Calculated properties

PBE0 gives a C substitutional on O neighboring interstitial Li in baddeleyite-type hafnium(IV) oxide (remark: at or just beyond a band edge in HSE06) a transition level above valence band (-1/-3) of 6.26 eV and a transition level below conduction band (-1/-3) of 0.19 eV.

r²SCAN gives Al₂PbSi₂O₈ feldspar an energy above hull of 0.0 meV/atom, a cohesive energy of 6.13 eV/atom, a density of 4.12 g/cm³ and a formation energy with spin-orbit coupling of -2.867 eV/atom. Measurements on Al2PbSi2O8 (triclinic lead feldspar) find a density of 4.093 g/cm³.

r²SCAN gives Hg4SiS6 [Cc] a mean Bader charge (Hg) of 0.63 e, a mean Bader charge (Si) of 2.70 e and a mean Bader charge (S) of -0.87 e.

r2SCAN+D3(BJ) gives TlOCl (thallium(III) oxychloride) [No. 59] a volume of 21.1 Å³ per atom.